Formula & Symmetry & expt. & Theory & Remark & Result \\
\hline
Co2HAsO6 & P1 & - & HSE06 & - & maximum absolute local magnetic moment on Co (atomic-sphere integration) 3.05 Bohr magnetons; maximum absolute local magnetic moment on O (atomic-sphere integration) 0.16 Bohr magnetons \\
InCrSnF6 & P3m1 & - & HSE06 & - & maximum absolute local magnetic moment on Cr (atomic-sphere integration) 2.41 Bohr magnetons \\
Ce(HCO2)3 & R3m & - & HSE06 & - & maximum absolute local magnetic moment on Ce (atomic-sphere integration) 0.95 Bohr magnetons \\
NaPbCrCl6 & P-31c & - & HSE06 & - & maximum absolute local magnetic moment on Cr (atomic-sphere integration) 2.76 Bohr magnetons \\
CaRuF5 & C2/c & - & HSE06 & - & maximum absolute local magnetic moment on Ru (atomic-sphere integration) 0.64 Bohr magnetons \\
Cs3Na2LaF9 & P-3m1 & - & HSE06 & - & maximum absolute local magnetic moment on F (atomic-sphere integration) 0.34 Bohr magnetons \\
AgPtH2Cl8 & C2/m & - & HSE06 & - & maximum absolute local magnetic moment on Ag (atomic-sphere integration) 0.42 Bohr magnetons; maximum absolute local magnetic moment on Cl (atomic-sphere integration) 0.12 Bohr magnetons \\
Na2GaCrO4 & P2/m & - & HSE06 & - & maximum absolute local magnetic moment on Cr (atomic-sphere integration) 2.49 Bohr magnetons \\
Y2MnO4(AsO4) & I-4m2 & - & HSE06 & - & maximum absolute local magnetic moment on Mn (atomic-sphere integration) 1.55 Bohr magnetons \\
MgNi2(SeO3)2Cl2 & C2/m & - & HSE06 & - & maximum absolute local magnetic moment on Ni (atomic-sphere integration) 1.72 Bohr magnetons \\
Mn2OF3 & Pnma & - & HSE06 & - & maximum absolute local magnetic moment on Mn (atomic-sphere integration) 4.19 Bohr magnetons \\
Hg2TcO2F4 & C2/m & - & HSE06 & - & maximum absolute local magnetic moment on Tc (atomic-sphere integration) 0.54 Bohr magnetons \\
quadruple perovskite TmCu3Fe4O12 & Im-3 & - & HSE06 & 4f moments left out & maximum absolute local magnetic moment on Fe (atomic-sphere integration) 3.97 Bohr magnetons \\
NaTlFe2Cl8 & C2/m & - & HSE06 & - & maximum absolute local magnetic moment on Fe (atomic-sphere integration) 3.94 Bohr magnetons; maximum absolute local magnetic moment on Cl (atomic-sphere integration) 0.15 Bohr magnetons \\
Na2WF6 & P4_2/mnm & - & HSE06 & - & maximum absolute local magnetic moment on W (atomic-sphere integration) 0.93 Bohr magnetons \\
Sr6Fe5O15 & P1 & - & HSE06 & - & maximum absolute local magnetic moment on Fe (atomic-sphere integration) 3.92 Bohr magnetons; maximum absolute local magnetic moment on O (atomic-sphere integration) 0.33 Bohr magnetons \\
LaPd7O12 & Im-3 & - & HSE06 & - & maximum absolute local magnetic moment on Pd (atomic-sphere integration) 0.21 Bohr magnetons \\
Ca4Ag3F12 & Im-3 & - & HSE06 & - & maximum absolute local magnetic moment on Ag (atomic-sphere integration) 0.23 Bohr magnetons \\
Mo2O2(PO4)(P2O7) & P-1 & - & HSE06 & - & maximum absolute local magnetic moment on Mo (atomic-sphere integration) 0.41 Bohr magnetons \\
Li2VP2O7 & P-1 & - & HSE06 & - & maximum absolute local magnetic moment on V (atomic-sphere integration) 2.28 Bohr magnetons \\
RbNa4Cu3F12 & Im-3 & - & HSE06 & - & maximum absolute local magnetic moment on Cu (atomic-sphere integration) 0.61 Bohr magnetons \\
FeOF & P42/m & FeOF (tetragonal, P42/mnm): ordered moment = 4.8 μB (for Fe, neutron diffraction) & HSE06 & - & maximum absolute local magnetic moment on Fe (atomic-sphere integration) 3.92 Bohr magnetons; maximum absolute local magnetic moment on O (atomic-sphere integration) 0.12 Bohr magnetons \\
Rb2VCl6 & Immm & - & HSE06 & - & maximum absolute local magnetic moment on V (atomic-sphere integration) 0.94 Bohr magnetons \\
La2Mn3Sb3O14 & C2/m & - & HSE06 & - & maximum absolute local magnetic moment on Mn (atomic-sphere integration) 4.26 Bohr magnetons \\
Ag2Mn3Br8 & R-3m & - & HSE06 & - & maximum absolute local magnetic moment on Mn (atomic-sphere integration) 4.56 Bohr magnetons \\
C22H30CuN4O14S2 & P-1 & - & HSE06 & - & maximum absolute local magnetic moment on Cu (atomic-sphere integration) 0.71 Bohr magnetons \\
YCu3Ni4O12 & Im-3 & - & HSE06 & - & maximum absolute local magnetic moment on Ni (atomic-sphere integration) 1.13 Bohr magnetons; maximum absolute local magnetic moment on Cu (atomic-sphere integration) 0.13 Bohr magnetons \\
KMn2PdBr8 & P-1 & - & HSE06 & - & maximum absolute local magnetic moment on Mn (atomic-sphere integration) 4.36 Bohr magnetons; maximum absolute local magnetic moment on Pd (atomic-sphere integration) 0.50 Bohr magnetons; maximum absolute local magnetic moment on Br (atomic-sphere integration) 0.11 Bohr magnetons \\
Tl2CdFeF6 & Immm & - & HSE06 & - & maximum absolute local magnetic moment on Fe (atomic-sphere integration) 3.49 Bohr magnetons \\
Mg6NiCrO8 & P4/mmm & - & HSE06 & - & maximum absolute local magnetic moment on Cr (atomic-sphere integration) 3.04 Bohr magnetons; maximum absolute local magnetic moment on Ni (atomic-sphere integration) 1.56 Bohr magnetons; maximum absolute local magnetic moment on O (atomic-sphere integration) 0.10 Bohr magnetons \\
Ag3AuF12 & P-1 & - & HSE06 & - & maximum absolute local magnetic moment on Ag (atomic-sphere integration) 0.57 Bohr magnetons \\
Tl4MoF7 & C2/m & - & HSE06 & - & maximum absolute local magnetic moment on Mo (atomic-sphere integration) 1.72 Bohr magnetons \\